MgHf3N4 (magnesium hafnium nitride) (Pm-3m) by DFT-r2SCAN => density 11.33 g/cm³, energy above competing phases -18 meV/atom, cohesive energy 6.82 eV/atom, states at Fermi level 0.14 per eV per atom
Cd3PtGa3Ge2 (cadmium platinum gallium germanide) (P-62m) by DFT-r2SCAN => density 8.576 g/cm³, lattice constant a 6.979 Å, lattice constant c 4.071 Å
amorphous germanium-arsenic-tellurium-selenium (39 at.% Ge, 7 at.% As, 30 at.% Te and 24 at.% Se) by r²SCAN+rVV10 (remark: a learned potential made the glass) => density 5.058 g/cm³, Young's modulus 27.153 GPa, mean coordination 2.853, mean bond length 2.554 Å, formation energy -0.036 eV/atom
ZnGa2GeN4 (I-42m) by DFT-r2SCAN => density 6.07 g/cm³, energy above competing phases 6 meV/atom, cohesive energy 4.23 eV/atom
Sc3ZrPt4 (I4/mmm) by DFT-r2SCAN => density 11.6 g/cm³
Ti3O (P-31c) by DFT-r2SCAN => density 4.91 g/cm³, energy above competing phases 6 meV/atom, cohesive energy 5.75 eV/atom, states at Fermi level 0.53 per eV per atom
amorphous Sn38In36Hf26 oxide by r²SCAN+rVV10 (remark: a learned potential made the glass) => density 7.418 g/cm³, Young's modulus 117.637 GPa, mean coordination of the cations 5.889, mean bond length 2.110 Å, formation energy -2.292 eV/atom
amorphous germanium-selenium (32 at.% Ge and 68 at.% Se) by a learned potential => density 3.887 g/cm³, number density 30.422 atoms/nm³, mean coordination 2.646